First-principles data

We ran r2SCAN on Ti3NbC3H (R3m, rhombohedral) and found that its work of adhesion to Mg(0001) by r2SCAN is 2.94 J/m².
We ran HSE06 + SOC on the gallium antimonide/indium phosphide interface on InAs0.125P0.875(001) and found that its electron barrier from the first layer into the second is -0.547 eV, its hole barrier from the first layer into the second is 1.22 eV, its theoretical first layer's gap is 0.668 eV and its theoretical second layer's gap is 1.34 eV.
We ran r2SCAN on NaMgZnF6 (P42nm) and found that its mean Bader basin volume (Na) is 7.4 Å³, its mean Bader basin volume (Mg) is 4.6 Å³, its mean Bader basin volume (Zn) is 7.6 Å³ and its mean Bader basin volume (F) is 14.5 Å³.
We ran r2SCAN on ZnYSi (I41md, tetragonal) and found that its mean Bader basin volume (Y) is 16.2 Å³, its mean Bader basin volume (Zn) is 18.9 Å³ and its mean Bader basin volume (Si) is 23.7 Å³.
We ran r2SCAN on AgGeTeO6 (C2/c, monoclinic) and found that its field gradient Vzz (Te) is -9.20 ×10²¹ V/m² and its field gradient's asymmetry (Te) is 0.63.
When the cubic tantalum(110)/cubic lanthanum aluminate (110) interface is calculated with r²SCAN+rVV10, the shortest distance across is 2.15 Å and the interface dipole is 1.99 eV.
We ran r²SCAN+rVV10 shifted to the HSE06 gap on Cs2NiRh2Se4 (Fmmm) and found that its theoretical onset above band gap is 0.08 eV, its onset of direct absorption at 10 per μm is 1.59 eV, its direct absorption at 589 nm is 4.4 per μm and its efficiency of an ideal solar cell 0.5 μm thick by direct absorption is 29.0 %.
We ran r2SCAN on AlNdBa2O5 (P21, monoclinic) and found that its electron mass (along b) is 0.51 m_e, its electron mass (at 2° from [101]) is 0.54 m_e and its electron mass (along [10−1]) is 0.71 m_e.
When CuFrCl4 (C2/c, monoclinic) is calculated with r²SCAN+rVV10, the electron density of states mass is 6.9 m_e, the effective density of conduction states at 300 K is 4.5e+20 per cm³, the distance to the next conduction band is 0.30 eV, the hole mass is 12 m_e, the hole density of states mass is 12 m_e and the effective density of valence states at 300 K is 1.1e+21 per cm³.
When Pt5Sr2B4 (C2/m, monoclinic) is calculated with r2SCAN, the permittivity at 633 nm (ε1) is 2.7 and the permittivity at 633 nm (ε2) is 15.
We ran r²SCAN + SOC on holes in Hf2Pt2AlSb (I-42d) (remark: The undoped crystal's own electrons and holes change the coefficient by 10 μV/K or more up to 10¹⁸ per cm³ at 900 K, and the second set's often at heavier doping and lower temperature too. Those values hang on the gap, and on giving electrons and holes the same relaxation time. HSE06 gives these bands a gap of 1.24 eV) and found that its Seebeck coefficient at 300 K (doping 1e+18 per cm³) is 583 μV/K, its Seebeck coefficient at 300 K (doping 1e+19 per cm³) is 385 μV/K, its Seebeck coefficient at 300 K (doping 1e+20 per cm³) is 195 μV/K and its Seebeck coefficient at 300 K (doping 1e+21 per cm³) is 56 μV/K.
When Sn3Rh9Lu3Si2 (P-62m, hexagonal) is calculated with r2SCAN, the interband ε2 (3 eV) is 11 and the interband ε2 (5 eV) is 9.9.
When Be2SiO4 (I-4, tetragonal) (temperature: 300) is calculated with Boltzmann equation in r²SCAN, the mean lattice thermal conductivity at 300 K by the Boltzmann equation in r2SCAN is 83.27 W/(m K), the lattice thermal conductivity in its worst direction at 300 K by the Boltzmann equation in r2SCAN is 78.06 W/(m K), the ratio of the best direction's lattice thermal conductivity to the worst's at 300 K by the Boltzmann equation in r2SCAN is 1.10, the mean width of the phonons, as a share of their frequency, at 300 K by the Boltzmann equation in r2SCAN is 0.33 % and the share of the lattice thermal conductivity that is tunnelling between modes at 300 K by the Boltzmann equation in r2SCAN is 0.13 %.
We ran r2SCAN on Al5Pd4Ti (P4/mmm, tetragonal) and found that its field gradient Vzz (Ti) is 3.51 ×10²¹ V/m², its field gradient's asymmetry (Ti) is 0.00, its quadrupole coupling size (Ti) is 21.0 MHz and its highest NQR line (Ti) is 4.50 MHz.
We ran HSE06 on K2Rb2OAt2 (I4/mmm, tetragonal) and found that its theoretical least direct gap is 2.02 eV, its theoretical band gap with spin-orbit coupling is 1.99 eV and its theoretical least direct gap with spin-orbit coupling is 1.99 eV.
When the (210) facet of BaKAsO4 (Pnma, orthorhombic) (O-terminated, with O beneath, from the bulk band edges) is calculated with HSE06, the surface ionization energy is 7.39 eV.
We ran r²SCAN+rVV10 on WZ InP (temperature: 300 K) and found that its lattice thermal conductivity (a) is 58 W/(m K), its lattice thermal conductivity (b) is 58 W/(m K) and its lattice thermal conductivity (c) is 58 W/(m K). Experiment gives InP (cubic, F-43m) a thermal conductivity of 70 W/(m K). Experiment gives InP (zincblende, F-43m) a thermal conductivity of 67 W/(m K) (300 K, n-type, 7e15 to 2e17 cm-3, macrocrystalline).
We ran r²SCAN+rVV10 on Sr4OI6 (P63mc, hexagonal) and found that its vibrational free energy (50 K) is 18 meV/atom, its vibrational free energy (100 K) is 10 meV/atom, its vibrational free energy (200 K) is -21 meV/atom, its vibrational free energy (298 K) is -64 meV/atom, its vibrational free energy (600 K) is -239 meV/atom and its vibrational free energy (1000 K) is -532 meV/atom.
We ran r²SCAN+rVV10 on PuHgCl6 (C2/m, monoclinic) and found that its theoretical least direct gap is 1.19 eV and its theoretical band gap with spin-orbit coupling is 1.10 eV.
We ran PET-OMat-S (machine-learned potential) on Al8Ni2Pt3AgIr2 (Amm2, orthorhombic) (remark: doubtful: it relaxed to a cell whose proportions differ from the given one's by over 8%) and found that its transverse speed of sound in a polycrystal is 2.163 km/s and its elastic Debye temperature is 299.8 K.
When Sn3Pd12Zr (P4/mmm, tetragonal) is calculated with r2SCAN, the mean Bader basin volume (Zr) is 12.4 Å³, the mean Bader basin volume (Pd) is 16.4 Å³ and the mean Bader basin volume (Sn) is 15.6 Å³.
When Al4GaN2P3 (I-4m2, tetragonal) (-1.6% (001) biaxial strain) is calculated with r2SCAN (remark: doubtful: the gap is so narrow that the bands may be crossed or inverted), the theoretical smallest direct gap is 0.044 eV.
When Ca6Te5 (C2/m, monoclinic) is calculated with r²SCAN+rVV10, the mean Bader charge (Ca) is 1.41 e and the mean Bader charge (Te) is -1.52 e.
When BaCoNb2O8 (P-1) is calculated with r²SCAN+U, the shear modulus is 31.5 GPa, the Young's modulus is 76.9 GPa, the Poisson ratio is 0.22, the density is 4.82 g/cm³, the hydrostatic bulk modulus is 35.8 GPa and the universal anisotropy index is 2.2.